Simulation summary

Crystal & Space group & Case & Functional & Remark & Result \\
\hline
In2GaAlAs4 & Cm & on the lattice of In2GaAlSb4 & PET-OMAD-S (machine-learned potential) & - & minimum optical phonon frequency ω_min at the Γ point (imaginary modes negative) 57.21 1/cm \\
tetragonal Fe4InTi3 & P4/mmm & - & SevenNet-l3i5 (machine-learned potential) & - & minimum optical phonon frequency ω_min at the Γ point (imaginary modes negative) 76.31 1/cm \\
rhombohedral Sc4SnZn3 & R-3m & - & r2SCAN meta-GGA & - & ⟨q_Bader⟩(Sc) 1.40 e; ⟨q_Bader⟩(Zn) -1.28 e; ⟨q_Bader⟩(Sn) -1.77 e \\
Ba4Cu3SnO9 & Pm-3n & - & r²SCAN+U & - & formation energy per atom -2.1 eV atom⁻¹ \\
monoclinic Co5IrTe12 & C2/m & - & r²SCAN+rVV10 & - & number of 5p electrons per tellurium atom in filled states 4.1; occupied Te 5p band centre relative to E_F -3.27 eV \\
cubic CdCl6Cs2Ge & Fm-3m & - & r²SCAN+rVV10 & - & number of 4p electrons per germanium atom in filled states 1.5; number of 3p electrons per chlorine atom in filled states 5.6; chlorine 3p band centre (filled states only, valence band top at zero) -2.58 eV \\
Na3SmBr6 & R-3 & - & r²SCAN+rVV10 & - & energy offset between the first and second valence bands 0.00 eV \\
CuAg5 & P4/mmm & - & r2SCAN meta-GGA & - & number of 3d electrons per copper atom in filled states 9.8; occupied Cu 3d band centre relative to E_F -2.52 eV; number of 4d electrons per silver atom in filled states 9.9; occupied Ag 4d band centre relative to E_F -4.85 eV \\
Y3In4Ge & I4/mcm & - & r2SCAN meta-GGA & - & plasma frequency ω_p 2.67 eV; RMS Fermi velocity 3.78 ×10⁵ m/s; ρλ 30.0 ×10⁻¹⁶ Ω m²; smallest principal plasma frequency 2.54 eV; highest plasma frequency ω_p in any direction 2.73 eV; product of bulk resistivity and mean free path (ρ_0λ) along the optimal axis 28.3 ×10⁻¹⁶ Ω m² \\
I-42d AgInS2(101) on I-42d AgGaSe2(101) & - & - & r²SCAN+rVV10 with dielectric-dependent hybrid r²SCAN band edges & not checked against measurements & E_v(AgInS2) - E_v(AgGaSe2) -0.37 eV; E_c(AgInS2) - E_c(AgGaSe2) -0.22 eV \\
CaCrNiAs2 & I-4m2 & (103) surface, ending in Cr over As and, on the other side, ending in Ni over As & r2SCAN meta-GGA & - & mean surface energy γ 0.67 J m-2; isotropic part of the mean tensile surface stress 0.7 N/m \\
perovskite-type NbO3Rb & Amm2 & - & M08-HX & - & calculated band-gap energy 7.2 eV \\
trigonal F8K3NaZn2 & P-3m1 & - & r²SCAN shifted to the HSE06 gap & - & direct optical absorption onset E_onset at 1 μm⁻¹ 7.12 eV; calculated absorption onset energy minus bandgap 0.03 eV; direct optical absorption onset E_onset at 10 μm⁻¹ 8.68 eV; linear absorption coefficient (direct transitions, 589 nm) 0.00 per μm; ideal solar conversion efficiency of a 0.5 micron thick PV cell without phonon-assisted absorption 0.0 % \\
tetragonal FeNiPd6 & P4/mmm & - & r2SCAN meta-GGA & - & formation energy per atom -0.1 eV atom⁻¹ \\
cubic O8SnZr3 & P-43m & electron transport & r²SCAN + spin-orbit coupling & - & Seebeck coefficient at 900 K and a carrier concentration of 1e+18 cm⁻³ -845 μV/K; Seebeck coefficient at 900 K and a carrier concentration of 1e+19 cm⁻³ -647 μV/K; Seebeck coefficient at 900 K and a carrier concentration of 1e+20 cm⁻³ -449 μV/K; Seebeck coefficient at 900 K and a carrier concentration of 1e+21 cm⁻³ -257 μV/K \\
tetragonal K2O12SrV4 & P4/nbm & at 300 K & r2SCAN meta-GGA & - & size of cubic forces relative to harmonic forces in per cent for classical thermal motion 15 \\
tetragonal BaMg9Pt2 & I4_1/amd & - & r2SCAN meta-GGA & - & G 20.1 GPa; E 52.9 GPa; Poisson's ratio ν 0.32; D_calc 4.62 g/cm³; bulk modulus of elasticity 48.2 GPa; universal elastic anisotropy index 0.39 \\
Al2SnTe & I-42d & - & r2SCAN meta-GGA & - & elastic Debye temperature θ_D 269.1 K \\
β-NOTa & - & F_O defect & DD-RSH-CAM & - & trap level E_t − E_v (+/0) 3.37 eV; donor ionization energy (+/0) 0.02 eV \\
Pt dissolved in Al at 600 K & - & - & r2SCAN meta-GGA & - & grain boundary segregation free energy -0.589 eV; grain boundary segregation energy for the lowest-energy site -0.788 eV; solute relaxation volume -4.76 Å^3 \\
pyroxene CaGe2O6Zn & - & - & r²SCAN shifted to the HSE06 gap & - & direct optical absorption onset E_onset at 1 μm⁻¹ 5.02 eV; calculated absorption onset energy minus bandgap 0.51 eV; direct optical absorption onset E_onset at 10 μm⁻¹ 5.86 eV; linear absorption coefficient (direct transitions, 589 nm) 0.00 per μm; ideal solar conversion efficiency of a 0.5 micron thick PV cell without phonon-assisted absorption 0.0 % \\
Sm2FeGe4 & Amm2 & double counting: fixed, bands: pbesol, kelvin: 600 & PBEsol+DMFT at 600 K with a fixed double counting, paramagnetic & 4f levels left out; 4f moments left out & DMFT spectral gap in the paramagnetic state 0.0 eV; ratio of the DMFT effective mass to the band mass 1.42; DMFT Sommerfeld coefficient per mole of formula units 20.2 mJ/(mol K²); maximum persistent local magnetic moment along one axis in the paramagnetic state (DMFT) 0.63 μB; highest DMFT-calculated instantaneous local moment along the quantization axis 1.789 μB \\
ScCuOS & R-3m & (11-20) surface, 7.2 Å film & DFT-LDA & doubtful: it includes the strain energy of another functional's geometry & surface energy γ 1.0 J m-2 \\
antifluorite K2S & - & at 300 K & r²SCAN+rVV10 & - & lattice thermal conductivity 4.9 W/m-K; isotopically pure lattice thermal conductivity 4.9 W/m-K; phonon thermal conductivity for a grain size of 100 nm 3.2 W/m-K; lattice thermal diffusivity α_L 4.0 mm²/s; volumetric specific heat at constant volume 1.20 MJ/(m³ K); anharmonic phonon line width in % of frequency (heat-capacity-weighted average) 4.0 \\
monoclinic Au3CaMg9 & C2/m & - & r2SCAN meta-GGA & - & cell volume per atom 21 A^3/atom \\
3R-CuO2Rh & - & O_i defect, in the growth that favours it most & r²SCAN with HSE06 band edges & further charges may be stable & formation energy at the VBM for charge state 0 1.29 eV \\
monoclinic Ag6Mg5Y(001) slab & P2/m & 14.2 Å film & OFR2 & - & calculated band-gap energy 0.0 eV \\
triclinic C14H26Cl4Hg2N2O4P2S2 & P-1 & - & r²SCAN+rVV10 & - & ⟨q_Bader⟩(S) -0.78 e; ⟨q_Bader⟩(Cl) -0.58 e \\
rhombohedral Bi3K3PuS8 & R-3m & - & r²SCAN+rVV10 & - & number of 3p electrons per potassium atom in filled states 6.0; potassium 3p band centre (filled states only, valence band top at zero) -13.11 eV; number of 6s electrons per bismuth atom in filled states 2.0; bismuth 6s band centre (filled states only, valence band top at zero) -9.51 eV; number of 6p electrons per bismuth atom in filled states 2.1; number of 6d electrons per plutonium atom in filled states 2.4 \\
orthorhombic AgScSe4Zr & Imma & - & r²SCAN+rVV10 & - & B_0 68 GPa \\
orthorhombic Fe5Ge3 & Cmcm & - & r2SCAN meta-GGA & - & number of 3d electrons per iron atom in filled states 6.8; occupied Fe 3d band centre relative to E_F -2.84 eV; number of 4s electrons per germanium atom in filled states 1.4; occupied Ge 4s band centre relative to E_F -10.01 eV; number of 4p electrons per germanium atom in filled states 3.2; occupied Ge 4p band centre relative to E_F -4.63 eV \\
triclinic B4CaF2O6 & P-1 & at 300 K & r2SCAN meta-GGA & - & volumetric specific heat at constant volume 1.96 MJ/(m³ K) \\